Compound & Symmetry & Case & Functional & Remark & Result \\
\hline
BiGaCrO6 & P42nm & - & r²SCAN & - & Ga quadrupolar coupling magnitude 10.8 MHz; highest Ga NQR frequency 5.42 MHz; electric field gradient (EFG) V$_{zz}$ at chromium nuclei -9.76 ×10²¹ V/m²; (V$_{xx}$ − V$_{yy}$)/V$_{zz}$ at the Cr site 0.40; Cr quadrupolar coupling magnitude 35.4 MHz; highest Cr NQR frequency 18.2 MHz \\
W4Fe2Ge & Cmmm & - & r²SCAN & - & largest atom-resolved magnetic moment 2.26 Bohr magnetons; spontaneous magnetization 0.00 T; Fermi-level spin polarization magnitude 0.00 %; lowest energy among non-FM spin configurations, referenced to FM -23 meV per magnetic atom \\
amorphous Al$_{40}$O$_{60}$ (at.%) & - & N$_{\mathrm{i}}$, mean across sites, Fermi energy at the valence band edge, with molecular N$_{2}$ as the reference state & r²SCAN & the same calculation in HSE06 failed its lab check; a learned potential made the glass & formation energy in charge state +1 3.28 eV; formation energy in charge state 0 4.09 eV; formation energy in charge state -1 6.00 eV; formation energy in charge state -2 8.22 eV; formation energy in charge state -3 10.96 eV \\
Sr3La3ScTe8 & R-3m & - & r²SCAN+rVV10 & - & Sr 4d projected DOS at the Fermi level (states/eV per Sr atom) 0.32; La 5d projected DOS at the Fermi level (states/eV per La atom) 0.95; La 4f projected DOS at the Fermi level (states/eV per La atom) 0.11; Sc 3d projected DOS at the Fermi level (states/eV per Sc atom) 0.79; Te 5s projected DOS at the Fermi level (states/eV per Te atom) 0.002; Te 5p projected DOS at the Fermi level (states/eV per Te atom) 0.047 \\